First-principles data

PET-OMAD-S (machine-learned potential) predicts that Ga2InN3 (P3m1) has a volume of the conventional unit cell (Z = 1) of 76.36 Å³. r²SCAN gives Li5P3Si (Imm2) a unit-cell volume (18 atoms) of 284.6 Å³. SOGGA11 gives CuMgScSn (F-43m) a unit cell volume (Z = 4) of 329.6 Å³. GGA-PBEsol predicts that InSc2Se (R3m) has a cell volume (hexagonal axes) of 262.3 Å³ and a number of atoms in the cell of 12. HSE gives perovskite calcium stannate a unit-cell volume of 246.8 Å³ and a number of atoms in the cell of 20. r²SCAN gives Ru5ZnAl6 (Immm) a unit cell volume of 321.4 Å³ and a number of atoms in the cell of 24. r²SCAN+rVV10 predicts that Al2CsF7 (Pmma) has a cell volume V (20 atoms) of 283.6 Å³. r²SCAN+rVV10 gives HfSe5Te5Zr4 (P3m1) a cell volume of 425.3 Å³ and a number of formula units Z of 1. MACE-MPA-0 (machine-learned potential) predicts that C2SiW (I-42d) has a unit cell volume of 186.9 Å³ and a number of atoms in the cell of 16. LDA gives Ba4O3S (P-43m) a cell volume of 223.2 Å³, a number of formula units Z of 1 and a volume per atom of 27.90 Å³. MACE-MPA-0 (machine-learned potential) predicts that InO3Sc (R32) has a conventional cell volume (hexagonal axes) of 379.4 Å³ and a number of atoms in the cell of 30. GGA-PBE gives GeNiPtSi (P2_1/m) a unit cell volume of 117.1 Å³ and a number of formula units Z of 2. r²SCAN predicts that GeK2MgS4 (C2) has a unit cell volume (16 atoms) of 420.8 Å³. r²SCAN predicts that tetragonal chromium monoboride has a cell volume (16 atoms) of 131.5 Å³. r²SCAN gives Ba2CdO3 (P-3m1) a conventional cell volume of 108.5 Å³, a number of atoms in the cell of 6 and a volume per atom of 18.09 Å³. PET-OMat-S (machine-learned potential) gives Ag2CuNi5Ru4 (Cm) a unit cell volume (Z = 2) of 316.9 Å³. r²SCAN gives D022 TaAl3 (I4/mmm) a volume of the conventional unit cell (Z = 2) of 125.1 Å³. MS2 predicts that Ru (Im-3m) has a unit cell volume (2 atoms) of 27.59 Å³. PBE0 predicts that In3La (Pm-3m) has a unit cell volume of 107.8 Å³ and a number of atoms in the cell of 4. vdW-DF2 gives CuSr (R-3m) a unit-cell volume (hexagonal axes) of 391.0 Å³, a number of formula units Z of 6 and a volume per atom of 32.59 Å³. r²SCAN gives AgInMg2 (Fm-3m) a cell volume (Z = 4) of 322.7 Å³ and a volume per atom of 20.17 Å³. r²SCAN+rVV10 predicts that As2BeK2Rb2 (R-3m) has a conventional cell volume (hexagonal axes, Z = 3) of 746.8 Å³ and a volume per atom of 35.56 Å³. r²SCAN gives Al3Ga2InP6 (Cm) a cell volume of 510.3 Å³, a number of formula units Z of 2 and a volume per atom of 21.26 Å³. HSEsol gives AsCsFLuO4 (Pna2_1) a cell volume (Z = 8) of 1164 Å³.